## ordered Cs$_{0.5}$Li$_{0.5}$I (P4/nmm), neutral missing Li atom, 64-atom cell, from the pure elements
MACE-MPA-0 (machine-learned potential) results
energy of formation: 1.5 eV

## α-Cu$_{2}$O$_{7}$V$_{2}$, neutral missing O atom, site 16b at 0.1 0.09 0.7, O-rich
r²SCAN results
energy of formation: 2.1 eV

## AuInSc (P$\bar{6}$2m), neutral missing Au atom (next to 6 In and 3 Sc), 27-atom cell, from the pure elements
r²SCAN+SOC results
remark: doubtful: it includes the strain energy of another functional's geometry
energy of formation: 1.1 eV

## Se$_{10}$Sn$_{2}$TiZr$_{2}$ (P3m1), neutral missing Se atom (site 7 of 10), 45-atom cell, from the pure elements
r²SCAN+D3(BJ) results
energy of formation: 1.5 eV